Simulation summary

rhombohedral In3AlO6 [R3] was studied in LDA, where its conventional cell volume (hexagonal axes) equals 340.2 Å³ and its number of formula units Z equals 3.
Within r2SCAN+U, monoclinic LiNpF6 [C2/m] is found to have a conventional cell volume (16 atoms) of 247.2 Å³ and a volume per atom of 15.45 Å³.
WMn2Pt [P4/mmm] was studied in GGA-PBEsol, where its conventional cell volume (4 atoms) equals 51.69 Å³ and its volume per atom equals 12.92 Å³.
Within r²SCAN, orthorhombic Sr3VN3 [Cmcm] is found to have a conventional cell volume of 523.0 Å³, a number of atoms in the cell of 28 and a volume per atom of 18.68 Å³.
orthorhombic HgPb2Sn2Te5 [Imm2] was studied in HSE, where its conventional cell volume equals 644.1 Å³, its number of atoms in the cell equals 20 and its volume per atom equals 32.21 Å³.
Within GGA-PBEsol, SrAg2S2 [P-3m1] is found to have a conventional cell volume of 106.4 Å³ and a number of formula units Z of 1.
Cs2LiLaCl6 [P4/mmm] was studied in GGA-PBE, where its conventional cell volume equals 324.1 Å³, its number of atoms in the cell equals 10 and its volume per atom equals 32.41 Å³.
Within GGA-PBEsol, rhombohedral InBP2 [R-3m] is found to have a conventional cell volume (hexagonal axes) of 183.4 Å³, a number of atoms in the cell of 12 and a volume per atom of 15.29 Å³.